compound; theory; remark; result
bilayer TaPd2Te3; r2SCAN+rVV10; -; "normal stiffness 60.7 GPa/nm; interfacial shear stiffness 19.5 GPa/nm; vertical separation Δz from the lower layer's top atom to the upper layer's bottom atom 2.960 Å"
BL NiC4N2H8O4; r2SCAN+rVV10; this method failed a lab check: normal stiffness; normal stiffness 144.4 GPa/nm
BL HfSe3; r2SCAN+rVV10; -; "normal stiffness 58.7 GPa/nm; interfacial shear stiffness 16.0 GPa/nm; vertical separation Δz from the lower layer's top atom to the upper layer's bottom atom 3.198 Å"
BL TiOCl; r2SCAN+rVV10; this method failed a lab check: normal stiffness; normal stiffness 41.1 GPa/nm